Computed values

DFT (LDA) run on MnP-type MoAs (Pnma), +2% biaxial strain in the (001) plane finished: density of states within about 0.2 eV of the Fermi level = 0.616 states/eV per atom
DFT-r2SCAN run on Nb2IrAl3 (P63/mmc), (10-10) surface, 13.4 Å film finished: density of states within about 0.2 eV of the Fermi level = 0.459 states/eV per atom
DFT-PBEsol run on tetragonal NbIrGa5 (P4/mmm, No. 123) finished: density of states within about 0.2 eV of the Fermi level = 0.481 states/eV per atom
DFT-PBEsol run on tetragonal ordered LaRuGe0.5Si0.5 (P4mm, No. 99), pressurized to 4 GPa finished: density of states within about 0.2 eV of the Fermi level = 0.754 states/eV per atom
DFT-r2SCAN run on orthorhombic Ti2MoSi6 (C222, No. 21), fixed W2MoSi6 cell finished: density of states within about 0.2 eV of the Fermi level = 0.285 states/eV per atom
DFT (LDA) run on L12 TaCo3 (Pm-3m, No. 221), +3% [111] uniaxial strain finished: density of states within about 0.2 eV of the Fermi level = 1.019 states/eV per atom, mean Fermi velocity = 2.515 10⁵ m/s, energy relative to the unstrained cell = 14.55 meV/atom, uniaxial stress, positive in tension = 13.63 GPa
rev-vdW-DF2 run on In4N2AsSb (Pmm2) finished: density of states within about 0.2 eV of the Fermi level = 0.256 states/eV per atom
DFT-r2SCAN run on Ag3Sb (Pmmn), +2.25% biaxial strain in the (010) plane finished: density of states within about 0.2 eV of the Fermi level = 0.191 states/eV per atom, energy relative to the unstrained cell = 6.210 meV/atom, mean in-plane stress, positive in tension = 2.290 GPa
DFT-r2SCAN run on tetragonal Ti3MoAl2 (P4/mmm, No. 123) finished: density of states within about 0.2 eV of the Fermi level = 0.613 states/eV per atom
DFT-HSE06 run on hexagonal Ti6CuTe2 (P-62m, No. 189) (remark: doubtful: the average over energy may be far from the value at the Fermi level itself, and can even change the other way) finished: density of states within about 0.2 eV of the Fermi level = 0.366 states/eV per atom
r²SCAN+SOC run on tetragonal ordered W0.75Mo0.25 (P4/nmm, No. 129) (remark: doubtful) finished: density of states within about 0.2 eV of the Fermi level = 0.404 states/eV per atom
DFT-r2SCAN run on MgSc2Ir (P4/mmm), -0.5% biaxial strain in the (110) plane finished: density of states within about 0.2 eV of the Fermi level = 0.537 states/eV per atom, mean Fermi velocity = 4.279 10⁵ m/s, energy relative to the unstrained cell = 0.368 meV/atom, mean in-plane stress, positive in tension = -0.486 GPa
HISS run on tetragonal SrRhGa (P4/nmm, No. 129), biaxial ε∥ = -0.75%, (001) plane finished: density of states within about 0.2 eV of the Fermi level = 0.142 states/eV per atom, energy relative to the unstrained cell = 1.317 meV/atom, mean in-plane stress, positive in tension = -1.118 GPa
mBEEF run on trigonal HfNi2P2 (P-3m1, No. 164) (remark: doubtful: the average over energy may be far from the value at the Fermi level itself, and can even change the other way) finished: density of states within about 0.2 eV of the Fermi level = 0.724 states/eV per atom
HISS+SOC run on Y2Pt4InGa (P-3m1), (10-10) surface, 7.7 Å film (remark: doubtful) finished: density of states within about 0.2 eV of the Fermi level = 0.374 states/eV per atom
DFT-PBEsol run on rhombohedral Ti2Mo2C3 (R3m, No. 160) finished: density of states within about 0.2 eV of the Fermi level = 0.591 states/eV per atom
OFR2 run on trigonal Cu2ZrP2 (P-3m1, No. 164) finished: density of states within about 0.2 eV of the Fermi level = 0.134 states/eV per atom
r²SCAN+D3(BJ) run on TiV (P4/nmm), (001) surface, 19.3 Å film finished: density of states within about 0.2 eV of the Fermi level = 1.510 states/eV per atom
r²SCAN+D3(BJ) run on Ta2BSe2 (R-3m), sheet, 2 layers finished: density of states within about 0.2 eV of the Fermi level = 0.306 states/eV per atom
DFT-r2SCAN run on tetragonal PdNiGe (P4/nmm, No. 129), +1.5% [110] uniaxial strain finished: density of states within about 0.2 eV of the Fermi level = 0.165 states/eV per atom, energy relative to the unstrained cell = 1.823 meV/atom, uniaxial stress, positive in tension = 2.818 GPa
DFT-HSE06 run on orthorhombic TaW7 (Cmmm, No. 65) finished: density of states within about 0.2 eV of the Fermi level = 0.281 states/eV per atom, energy relative to the Immm structure = 0.55 meV/atom
DFT-HSE06 run on tetragonal Zr7Mo (P4/mmm, No. 123) finished: density of states within about 0.2 eV of the Fermi level = 1.252 states/eV per atom
DFT-PBEsol run on hexagonal ZrRh3Ge2(10-10) slab (P6_3/mmc, No. 194), 3.7 Å thick film finished: density of states within about 0.2 eV of the Fermi level = 0.714 states/eV per atom
DFT (LDA) run on cubic Ti3TaN (Pm-3m, No. 221), fixed Hf3TaN cell finished: density of states within about 0.2 eV of the Fermi level = 0.680 states/eV per atom